Compound, Symmetry, Case, Functional, Remark, Result
a-(SiO2)0.866(K2O)0.07(TiO2)0.064, -, -, r2SCAN+rVV10, a learned potential made the glass; the cells have voids, density 2.32 g/cm³
Pu(PO4)F, Pnma, -, r2SCAN+U, -, magnetisation 0.49 T
BeO, "F-43m, No. 216", -, r2SCAN, -, electron effective mass 0.48 m_e
Mg2Cd2Te3Se, "C2, No. 5", -, r2SCAN, signs depend on the cell's orientation, second-harmonic coefficient (d23) 20.1 pm/V; second-harmonic coefficient (d16) -19.6 pm/V; second-harmonic coefficient (d14) 13.3 pm/V; second-harmonic coefficient (d22) 0.23 pm/V
YScCu2, "P4/mmm, No. 123", -, r2SCAN, -, interband ε2 (3 eV) 6.7; interband ε2 (5 eV) 7.8
Cr5Ge3C, "P63/mcm, No. 193", -3.6% [0001] uniaxial strain, r2SCAN, -, magnetic moment 0.7 μB/atom
ZrNb3Sn2C2, P3m1, "(10-11) surface, ending in Sn over Nb and C and, on the other side, ending in Zr over C", r2SCAN, -, mean surface energy 1.73 J/m²; mean tensile surface stress averaged over directions 2.4 N/m
Pb4LaSb3O13, "R3m, No. 160", -, r2SCAN shifted to the HSE06 gap, -, onset of direct absorption at 1 per μm 2.88 eV; calculated onset above band gap 0.33 eV; onset of direct absorption at 10 per μm 3.87 eV; direct absorption at 589 nm 0.00 per μm; efficiency of an ideal solar cell 0.5 μm thick by direct absorption 5.1 %
Mg3Nb2O8, R-3m, -, BLYP, doubtful, electron effective mass 2.49 m_e
HfZr2Au, "P4/mmm, No. 123", -, r2SCAN, -, unscreened plasma energy of free electrons 3.37 eV; least unscreened plasma energy over polarisations 2.92 eV; lowest plasmon 15.25 eV; plasmonic quality −ε1/ε2 at 633 nm 0.20; sunlight absorbed by an opaque piece 38 %; daylight through a 10 nm film 19 %
Cd2ZnTe3, "Cc, No. 9", -, strained cells' stresses (r2SCAN+rVV10), -, "longitudinal modulus, as AMSET was given it 69 GPa"
AlSe, C2/m, at 300 K, r2SCAN+rVV10, -, lattice thermal conductivity within one 100 nm grain (a) 1.2 W/(m K); lattice thermal conductivity within one 100 nm grain (b) 9.9 W/(m K); lattice thermal conductivity within one 100 nm grain (c) 1.7 W/(m K)
YSiBO5, "P3121, No. 152", -, r2SCAN, -, mean Bader basin volume (Y) 12.6 Å³; mean Bader basin volume (Si) 2.8 Å³; mean Bader basin volume (B) 1.1 Å³; mean Bader basin volume (O) 13.4 Å³
Nd2(C2O4)3·6H2O, P-1, -, r2SCAN+rVV10, -, "electrons per atom (filled shells, O 2p) 4.8; band centre from the valence band top (filled shells, O 2p) -3.52 eV"
CuGaSiSe4, "I-4, No. 82", substitutional As on the Se site, "r2SCAN, against HSE06's band edges", -, "defect's donor level, below the conduction-band bottom 1.59 eV; defect's acceptor level, above the valence-band top 1.03 eV; defect's deepest level, from the nearer band edge 0.64 eV"
cinnabar (HgS), P3221, "Ag on Hg's site, in the growth that favours it most", r2SCAN+rVV10 with HSE06 band edges, -, formation energy with Fermi level at valence band top (charge +3) 0.31 eV; formation energy with Fermi level at valence band top (charge +2) 0.62 eV; formation energy with Fermi level at valence band top (charge 0) 0.72 eV; formation energy with Fermi level at valence band top (charge -1) 1.48 eV